Computed values

Mg8Pd2Au (C2/m) was studied in r²SCAN, where its energy above hull equals 28 meV/atom, its cohesive energy equals 2.73 eV/atom, its states at Fermi level equals 0.35 per eV per atom, its unenhanced Sommerfeld coefficient equals 9.0 mJ/(mol K²), its density equals 4.80 g/cm³ and its formation energy with spin-orbit coupling equals -0.431 eV/atom.

TiZnAl (P-6m2, No. 187) was studied in r²SCAN, where its energy above hull equals 28 meV/atom, its cohesive energy equals 3.61 eV/atom, its states at Fermi level equals 0.39 per eV per atom, its unenhanced Sommerfeld coefficient equals 2.79 mJ/(mol K²) and its density equals 5.06 g/cm³.

Within r²SCAN, Y2RhAu (P4/mmm, No. 123) is found to have an energy above hull of 28 meV/atom, a cohesive energy of 5.16 eV/atom, a states at Fermi level of 0.55 per eV per atom, an unenhanced Sommerfeld coefficient of 5.16 mJ/(mol K²), a density of 9.22 g/cm³ and a formation energy with spin-orbit coupling of -0.899 eV/atom.

NiTe5 (Cmmm) was studied in PBEsol+DMFT, where its electronic heat capacity coefficient γ equals 7.758 mJ/(mol K²).

an YVGe(100) slab (P4/nmm, No. 129) (t_film = 3.9 Å) was studied in PBEsol+DMFT, where its electronic heat capacity coefficient γ equals 31.35 mJ/(mol K²).

Fe(AsF3)2(AsF6)2 (P2_1/c, No. 14) was studied in r2SCAN+U+rVV10, where its isochoric heat capacity (50 K) equals 129 J/(mol K), its isochoric heat capacity (100 K) equals 230 J/(mol K), its isochoric heat capacity (200 K) equals 375 J/(mol K), its isochoric heat capacity (298 K) equals 453 J/(mol K), its isochoric heat capacity (600 K) equals 536 J/(mol K) and its isochoric heat capacity (1000 K) equals 559 J/(mol K).

Within PBEsol+DMFT, ZrTiSi (P4/nmm, No. 129) is found to have an electronic heat capacity coefficient γ of 7.875 mJ/(mol K²).

TbScSb (P4/nmm, No. 129) was studied in r2SCAN+rVV10, where its energy above hull equals 0.0 meV/atom, its states at Fermi level equals 0.65 per eV per atom, its unenhanced Sommerfeld coefficient equals 4.56 mJ/(mol K²), its density equals 7.09 g/cm³ and its net moment without 4f moments equals 0.31 μB per formula unit.

Within r²SCAN, FePd9Ga2 (P4/mmm, No. 123) is found to have an energy above hull of 44 meV/atom, a cohesive energy of 4.29 eV/atom, a states at Fermi level of 0.72 per eV per atom, an unenhanced Sommerfeld coefficient of 20.4 mJ/(mol K²) and a density of 10.95 g/cm³.

La3FeAl3Si2 (P-62m, No. 189) was studied in PBEsol+DMFT, where its electronic heat capacity coefficient γ equals 17.316 mJ/(mol K²).

Within r²SCAN, Mg5Zn2Al (P63/mmc) is found to have an energy above hull of 88 meV/atom, a cohesive energy of 1.87 eV/atom, a states at Fermi level of 0.29 per eV per atom, an unenhanced Sommerfeld coefficient of 5.44 mJ/(mol K²) and a density of 2.82 g/cm³.

leonardsenite (MgAlF5·2H2O) was studied in r²SCAN, where its isochoric heat capacity (50 K) equals 25 J/(mol K), its isochoric heat capacity (100 K) equals 78 J/(mol K), its isochoric heat capacity (200 K) equals 164 J/(mol K), its isochoric heat capacity (298 K) equals 209 J/(mol K), its isochoric heat capacity (600 K) equals 260 J/(mol K) and its isochoric heat capacity (1000 K) equals 282 J/(mol K).

TiNb3C2P2 (P3m1, No. 156) was studied in r²SCAN, where its energy above hull equals 12 meV/atom, its cohesive energy equals 6.72 eV/atom, its states at Fermi level equals 0.28 per eV per atom, its unenhanced Sommerfeld coefficient equals 5.28 mJ/(mol K²) and its density equals 6.40 g/cm³.

AlCl3 (C2/m, No. 12) was studied in r2SCAN+rVV10, where its vibrational entropy (50 K) equals 8.8 J/(mol K), its vibrational entropy (100 K) equals 30.4 J/(mol K), its vibrational entropy (200 K) equals 74.4 J/(mol K), its vibrational entropy (298 K) equals 107.6 J/(mol K), its vibrational entropy (600 K) equals 173.2 J/(mol K) and its vibrational entropy (1000 K) equals 223.2 J/(mol K). When AlCl3 (C2/m) is measured, the standard entropy is 111 J/(mol K) (monoclinic, 298.15 K).

The (100) surface of La2Cu2O5 (C2/m) (12.2 Å film) was studied in PBEsol+DMFT, where its electronic heat capacity coefficient γ equals 10.872 mJ/(mol K²).

Within PBEsol+DMFT, BaCaCo5Ge4 (Cm, No. 8) is found to have an electronic heat capacity coefficient γ of 26.74 mJ/(mol K²).